DFT results

Task: estimate the CAM-B3LYP result for LaFeF6 [Fm-3m].
Answer: lowest zone-centre optic mode frequency (negative when imaginary) 21.64 cm⁻¹

Task: estimate the PET-OMat-S (machine-learned potential) result for hexagonal diamond Si [P63/mmc].
Answer: lowest zone-centre optic mode frequency (negative when imaginary) 115.7 cm⁻¹, directionally averaged lattice thermal conductivity κL at 300 K 109.1 W m-1 K-1, lattice thermal conductivity perpendicular to the c axis at 300 K 112.6 W m-1 K-1, phonon thermal conductivity along the c-axis at 300 K 102.2 W m-1 K-1 and direction-averaged lattice contribution to the thermal conductivity at 300 K with every element isotopically pure 115.1 W m-1 K-1
Experimentally, Si (Fd-3m) has a thermal conductivity of 156 W/(m K) (300 K, bulk). Experimentally, Si (diamond cubic, Fd-3m) has a thermal conductivity of 150 W/(m K) (300 K). Experimentally, Si (diamond, Fd-3m) has a thermal conductivity of 1.48 W/(cm K) (300 K).

Q: What does DFT (PBEsol) give for Sc₂Ge₂Te₇ [C2/m]?
A: The lowest zone-centre optic mode frequency (negative when imaginary) is -87.68 cm⁻¹.

Q: What does hybrid DFT (HSE06) give for ZrNbGaC [P-6m2]?
A: The lowest zone-centre optic mode frequency (negative when imaginary) is 78.43 cm⁻¹.